First-principles data

CrO(SO4) [Pnma, #62] by r2SCAN+U => energy above hull 63 meV/atom, states at Fermi level 0.07 per eV per atom, unenhanced Sommerfeld coefficient 1.19 mJ/(mol K²), density 3.48 g/cm³
Bi2Sb2Te3 [R-3m] by r2SCAN+rVV10 => energy above hull 95 meV/atom, cohesive energy 2.70 eV/atom, states at Fermi level 0.04 per eV per atom, unenhanced Sommerfeld coefficient 0.56 mJ/(mol K²), density 7.42 g/cm³, formation energy with spin-orbit coupling -0.085 eV/atom